Calculated properties

Q: What does DFT-r2SCAN give for Sc$_{2}$CoIr (P4/mmm)?
A: The ΔE$_{hull}$ is 17 meV/atom, the cohesion energy is 5.72 eV/atom, the N(E$_{F}$) is 0.25 per eV per atom, the γ$_{band}$ is 2.32 mJ/(mol K²), the mass density is 8.77 g/cc and the SOC-corrected formation energy is -0.738 eV/atom.

Task: estimate the DFT-r2SCAN result for AgPt(PO$_{4}$)$_{2}$ (P-1).
Answer: ΔE$_{hull}$ 64 meV/atom, cohesion energy 4.64 eV/atom, N(E$_{F}$) 0.27 per eV per atom, γ$_{band}$ 7.6 mJ/(mol K²), mass density 5.20 g/cc and SOC-corrected formation energy -1.485 eV/atom

Q: What does DFT-r2SCAN give for Hf2SnC MAX phase (P63/mmc)?
A: The ΔE$_{hull}$ is 0.0 meV/atom, the cohesion energy is 6.73 eV/atom, the N(E$_{F}$) is 0.37 per eV per atom, the γ$_{band}$ is 3.52 mJ/(mol K²), the mass density is 11.69 g/cc and the SOC-corrected formation energy is -0.834 eV/atom.
Measurements on Hf2SnC (P63/mmc) find a density of 11.8 g/cm³.

Task: estimate the r²SCAN+rVV10 result for K2BiInI6 (R3).
Answer: S$_{vib}$(50 K) 173 J/(mol K), S$_{vib}$(100 K) 317 J/(mol K), S$_{vib}$(200 K) 481 J/(mol K), S$_{vib}$(298 K) 579 J/(mol K), S$_{vib}$(600 K) 753 J/(mol K) and S$_{vib}$(1000 K) 880 J/(mol K)

Task: estimate the PBEsol+DMFT result for Sc$_{2}$Co$_{2}$Zn (Immm).
Answer: electronic specific heat coefficient C$_{el}$/T 12.940 mJ/(mol K²)

Task: estimate the DFT-r2SCAN result for MgZn$_{7}$O$_{8}$ (P3m1).
Answer: molar heat capacity at constant volume at 50 K 58 J/(mol K), molar heat capacity at constant volume at 100 K 138 J/(mol K), molar heat capacity at constant volume at 200 K 253 J/(mol K), molar heat capacity at constant volume at 298 K 315 J/(mol K), molar heat capacity at constant volume at 600 K 374 J/(mol K) and molar heat capacity at constant volume at 1000 K 390 J/(mol K)

Task: estimate the r²SCAN+U result for CoMn4O8 (C2/m).
Answer: S$_{vib}$(50 K) 9 J/(mol K), S$_{vib}$(100 K) 36 J/(mol K), S$_{vib}$(200 K) 117 J/(mol K), S$_{vib}$(298 K) 199 J/(mol K), S$_{vib}$(600 K) 387 J/(mol K) and S$_{vib}$(1000 K) 545 J/(mol K)

Q: What does DFT-r2SCAN give for HfTiCo2Ir2Zn2 (P-4m2)?
A: The ΔE$_{hull}$ is 48 meV/atom, the cohesion energy is 5.25 eV/atom, the N(E$_{F}$) is 0.30 per eV per atom, the γ$_{band}$ is 5.68 mJ/(mol K²), the mass density is 12.75 g/cc and the SOC-corrected formation energy is -0.533 eV/atom.

Task: estimate the r²SCAN+rVV10 result for MgHg$_{2}$CdSe$_{4}$ (I-42m).
Answer: S$_{vib}$(50 K) 84.0 J/(mol K), S$_{vib}$(100 K) 165.6 J/(mol K), S$_{vib}$(200 K) 280.8 J/(mol K), S$_{vib}$(298 K) 355.2 J/(mol K), S$_{vib}$(600 K) 491.2 J/(mol K) and S$_{vib}$(1000 K) 592.8 J/(mol K)

Task: estimate the PBEsol+DMFT result for Zr2NiSi2 (Immm).
Answer: electronic specific heat coefficient C$_{el}$/T 8.985 mJ/(mol K²)

Task: estimate the r²SCAN+rVV10 result for Ba$_{6}$BiSe$_{2}$I$_{3}$ (C2/m).
Answer: ΔE$_{hull}$ 1 meV/atom, cohesion energy 4.01 eV/atom, N(E$_{F}$) 0.37 per eV per atom, γ$_{band}$ 10.4 mJ/(mol K²), mass density 5.33 g/cc and SOC-corrected formation energy -1.865 eV/atom

Q: What does DFT-r2SCAN give for TlCu$_{2}$GaS$_{4}$ (I-42m)?
A: The ΔE$_{hull}$ is 26 meV/atom, the cohesion energy is 3.57 eV/atom, the N(E$_{F}$) is 0.011 per eV per atom, the γ$_{band}$ is 0.24 mJ/(mol K²), the mass density is 5.40 g/cc and the SOC-corrected formation energy is -0.504 eV/atom.

Task: estimate the DFT-PBEsol result for NbPd (P4/mmm).
Answer: wavenumber of the lowest-lying optical phonon at the Brillouin zone centre (negative if imaginary) 146.3 1/cm, average linear CTE at room temperature 8.368 10⁻⁶/K, Gruneisen gamma at room temperature 2.131, heat capacity C$_{p}$ at room temperature 49.20 J/(mol K) and standard entropy at 298.15 K 67.66 J/(mol K)

Q: What does DFT-r2SCAN give for ScAu$_{5}$ (P-62m)?
A: The ΔE$_{hull}$ is 71 meV/atom, the cohesion energy is 3.94 eV/atom, the N(E$_{F}$) is 0.54 per eV per atom, the γ$_{band}$ is 7.62 mJ/(mol K²), the mass density is 15.94 g/cc and the SOC-corrected formation energy is -0.425 eV/atom.

Task: estimate the DFT-r2SCAN result for Cu2AlSnSe4 (I-42m).
Answer: ΔE$_{hull}$ 76 meV/atom, cohesion energy 3.59 eV/atom, N(E$_{F}$) 0.33 per eV per atom, γ$_{band}$ 6.16 mJ/(mol K²), mass density 5.13 g/cc and SOC-corrected formation energy -0.488 eV/atom

Q: What does DFT-PBEsol give for Be$_{4}$SO$_{3}$ (Cm)?
A: The average electronic part of the relative permittivity is 4.022, the average linear CTE at room temperature is 10.66 10⁻⁶/K, the Gruneisen gamma at room temperature is 1.646, the heat capacity C$_{p}$ at room temperature is 125.52 J/(mol K), the standard entropy at 298.15 K is 84.80 J/(mol K) and the direction-averaged n(0) is 2.006.

Q: What does DFT-r2SCAN give for La3ZrAl8 (R3m)?
A: The ΔE$_{hull}$ is 67 meV/atom, the cohesion energy is 4.34 eV/atom, the N(E$_{F}$) is 0.51 per eV per atom, the γ$_{band}$ is 14.4 mJ/(mol K²) and the mass density is 4.72 g/cc.

Task: estimate the DFT-r2SCAN result for MgPdZnIn (Pmmm).
Answer: ΔE$_{hull}$ 115 meV/atom, cohesion energy 2.77 eV/atom, N(E$_{F}$) 0.29 per eV per atom, γ$_{band}$ 2.72 mJ/(mol K²) and mass density 7.54 g/cc

Q: What does r²SCAN, harmonic, at constant volume give for Ti3PdC2 (P63/mmc) (element: Pd, at: M)?
A: The harmonic heat capacity at 298 K by r2SCAN is 114.6 J/(mol K).

Q: What does DFT-r2SCAN give for Nb$_{3}$Ge (I-4)?
A: The ΔE$_{hull}$ is 36 meV/atom, the cohesion energy is 6.14 eV/atom, the N(E$_{F}$) is 0.64 per eV per atom, the γ$_{band}$ is 6.08 mJ/(mol K²) and the mass density is 8.33 g/cc.
In the lab, Nb3Ge (β-W type, Pm-3n) shows a density of 8.47 g/cm³ (X-ray density). In the lab, Nb3Ge (amorphous) shows a Sommerfeld coefficient of 4 ×10⁻⁴ k_B/K per atom (low-temperature specific heat).

Q: What does r²SCAN+rVV10 give for PO$_{2}$F (P2$_{1}$2$_{1}$2$_{1}$)?
A: The molar heat capacity at constant volume at 50 K is 15.2 J/(mol K), the molar heat capacity at constant volume at 100 K is 28.8 J/(mol K), the molar heat capacity at constant volume at 200 K is 49.6 J/(mol K), the molar heat capacity at constant volume at 298 K is 63.2 J/(mol K), the molar heat capacity at constant volume at 600 K is 84.0 J/(mol K) and the molar heat capacity at constant volume at 1000 K is 93.2 J/(mol K).

Q: What does PBEsol+DMFT give for TiAgCuSn (F-43m) (same cell size and shape as TiRhCuSn)?
A: The electronic specific heat coefficient C$_{el}$/T is 7.116 mJ/(mol K²).

Task: estimate the DFT-r2SCAN result for Pt6Zn5Si (Immm).
Answer: ΔE$_{hull}$ 24 meV/atom, cohesion energy 4.47 eV/atom, N(E$_{F}$) 0.20 per eV per atom, γ$_{band}$ 5.5 mJ/(mol K²), mass density 14.97 g/cc and SOC-corrected formation energy -0.591 eV/atom

Task: estimate the DFT-r2SCAN result for Sc$_{2}$RhIn (P4/mmm).
Answer: ΔE$_{hull}$ 30 meV/atom, cohesion energy 4.76 eV/atom, N(E$_{F}$) 0.62 per eV per atom, γ$_{band}$ 5.84 mJ/(mol K²) and mass density 6.52 g/cc